Computed values

According to rev-vdW-DF2, CdP4 [P21/c] has a conventional cell volume of 206.3 Å³ and a number of formula units Z of 2.
At the DFT (LDA) level, B3P2N [Cmcm] shows a conventional cell volume of 308.2 Å³ and a number of atoms in the cell of 24.
According to MACE-MPA-0+D3(BJ) (machine-learned potential), Cs2NpI6 [Fm-3m] has a conventional cell volume (36 atoms) of 1632 Å³.
According to r2SCAN+rVV10, Cs2AcScSe4 [P2/m] has a conventional cell volume (Z = 1) of 268.5 Å³.
According to DFT (LDA), NiSe2 [P-3m1] has a conventional cell volume of 50.26 Å³ and a number of formula units Z of 1.
According to r2SCAN+U, RbKMn2Ga4(PO4)6·4H2O [C2] has a conventional cell volume of 1165 Å³ and a number of atoms in the cell of 100.
At the DFT (r2SCAN) level, quadruple perovskite CaCu3Mn4O12 shows a conventional cell volume of 370.4 Å³ and a number of atoms in the cell of 40.
At the DFT-PBEsol level, RhCo2Al4 [R-3m] shows a conventional cell volume (hexagonal axes, 21 atoms) of 278.1 Å³.
According to PET-OMAD-S (machine-learned potential), InGaN2 [R3m] has a conventional cell volume (hexagonal axes) of 161.2 Å³ and a number of atoms in the cell of 12.
At the vdW-DF2 level, La2ScLuO6 [P3m1] shows a conventional cell volume of 154.2 Å³, a number of formula units Z of 1 and a volume per atom of 15.42 Å³.
At the DFT-PBEsol level, La9CoNi2Bi3 [P-3m1] shows a conventional cell volume (Z = 1) of 447.7 Å³ and a volume per atom of 29.85 Å³.
According to optB86b-vdW, antifluorite Rb2O has a conventional cell volume (12 atoms) of 305.3 Å³.
According to r2SCAN+U, Ce8Gd2O19 [P-4m2] has a conventional cell volume of 403.1 Å³, a number of formula units Z of 1 and a volume per atom of 13.90 Å³.
At the DFT (r2SCAN) level, LaTaO4 [Cmc21] shows a conventional cell volume (24 atoms) of 328.6 Å³.
At the DFT (r2SCAN) level, BaPdCuP2 [I-4m2] shows a conventional cell volume (Z = 2) of 185.4 Å³ and a volume per atom of 18.54 Å³.
According to HSEsol, Na2Zn4W4SiO16F6 [C2/m] has a conventional cell volume of 739.2 Å³ and a number of atoms in the cell of 66.
At the SCAN level, fluorite-type PtSn2 [Fm-3m] shows a conventional cell volume of 263.6 Å³, a number of formula units Z of 4 and a volume per atom of 21.96 Å³.
At the PET-OMat-S (machine-learned potential) level, MgCd2HgTe4 [Amm2] shows a conventional cell volume of 576.3 Å³ and a number of formula units Z of 2.
According to hybrid DFT (HSE06), La6AsP3 [Cm] has a conventional cell volume of 649.8 Å³, a number of formula units Z of 2 and a volume per atom of 32.49 Å³.
At the r2SCANh level, Ca12Bi7Ge12AsO48 [R-3] shows a conventional cell volume (hexagonal axes) of 3221 Å³ and a number of atoms in the cell of 240.
According to DFT-PBEsol, TiCo2Ga [Fm-3m] has a conventional cell volume of 190.4 Å³, a number of formula units Z of 4 and a volume per atom of 11.90 Å³.
At the DFT (r2SCAN) level, Fe7Pt6 [R-3m] shows a conventional cell volume (hexagonal axes) of 527.7 Å³ and a number of formula units Z of 3.
At the MS-PBEl level, Zr3MoCN3 [P4/mmm] shows a conventional cell volume (Z = 1) of 94.05 Å³ and a volume per atom of 11.76 Å³.
According to PET-MAD-S 1.6 (machine-learned potential), SrW2Se6 [C2/m] has a conventional cell volume of 486.4 Å³ and a number of atoms in the cell of 18.
At the rigid-ion Morse (force field) level, BaAl2SnO6 [P4/mmm] shows a conventional cell volume of 107.5 Å³ and a number of atoms in the cell of 10.
According to SevenNet-l3i5+D3(BJ) (machine-learned potential), Mg3CdO2S2 [C2] has a conventional cell volume of 274.3 Å³ and a number of formula units Z of 2.
At the r2SCAN+D4 level, V6MoSe11S3 [R3] shows a conventional cell volume (hexagonal axes, Z = 3) of 1266 Å³.
According to PET-OMat-S (machine-learned potential), Ta3Co7FeAl [P3m1] has a conventional cell volume of 149.6 Å³ and a number of formula units Z of 1.
At the DFT (r2SCAN) level, Mo6CoIr [Pm-3] shows a conventional cell volume of 119.9 Å³ and a number of formula units Z of 1.
According to DFT (r2SCAN), GeMo2N4 [R3m] has a conventional cell volume (hexagonal axes) of 460.3 Å³ and a number of formula units Z of 6.
At the DFT (r2SCAN) level, ZnMnO3 [R-3] shows a conventional cell volume (hexagonal axes) of 291.6 Å³, a number of formula units Z of 6 and a volume per atom of 9.720 Å³.
At the MACE-MPA-0+D3(BJ) (machine-learned potential) level, ferroelectric orthorhombic HfO2 shows a conventional cell volume (12 atoms) of 132.8 Å³ and a volume per atom of 11.06 Å³.